Simulation summary

rev-vdW-DF2 predicts that BiSbTeSe2 (space group R3m) has a calculated monolayer Eg,dir − Eg of 0.30 eV, a monolayer ionization potential of 5.60 eV, a vacuum-level shift from one side of a freestanding layer to the other of 0.39 eV and a calculated band gap shift of the free-standing single layer relative to the bulk of 0.51 eV.